Simulation summary

r2SCAN predicts that ZnBe2S3 in Fdd2 (at 300 K) has a frequency ω at which the normalized cumulative κ_L reaches 50% of 54 cm^-1 and a frequency ω at which the normalized cumulative κ_L reaches 90% of 98 cm^-1.

r2SCAN gives Li2CdSiO4 in Pmn21 (at 600 K) a frequency ω at which the normalized cumulative κ_L reaches 50% of 55 cm^-1 and a frequency ω at which the normalized cumulative κ_L reaches 90% of 203 cm^-1.

r2SCAN+rVV10 predicts that 2H-MoS2 in P63/mmc (at 600 K) has a frequency ω at which the normalized cumulative κ_L reaches 50% of 112 cm^-1 and a frequency ω at which the normalized cumulative κ_L reaches 90% of 172 cm^-1.

r2SCAN gives antifluorite Na2S in Fm-3m (at 300 K) a frequency ω at which the normalized cumulative κ_L reaches 50% of 95 cm^-1 and a frequency ω at which the normalized cumulative κ_L reaches 90% of 179 cm^-1.

r2SCAN+U gives Ruddlesden-Popper Sr3Mn2O7 (at 600 K) a frequency ω at which the normalized cumulative κ_L reaches 50% of 86 cm^-1 and a frequency ω at which the normalized cumulative κ_L reaches 90% of 372 cm^-1.

r2SCAN predicts that Ti2Pt2InBi in I-42d (at 600 K) has a frequency ω at which the normalized cumulative κ_L reaches 50% of 38 cm^-1 and a frequency ω at which the normalized cumulative κ_L reaches 90% of 90 cm^-1.

r2SCAN+rVV10 predicts that Cr2Te2BrCl in Pmm2 (at 300 K) has a frequency ω at which the normalized cumulative κ_L reaches 50% of 48 cm^-1 and a frequency ω at which the normalized cumulative κ_L reaches 90% of 101 cm^-1.

r2SCAN predicts that Mg2ZnP2 in P3m1 (at 300 K) has a frequency ω at which the normalized cumulative κ_L reaches 50% of 67 cm^-1 and a frequency ω at which the normalized cumulative κ_L reaches 90% of 179 cm^-1.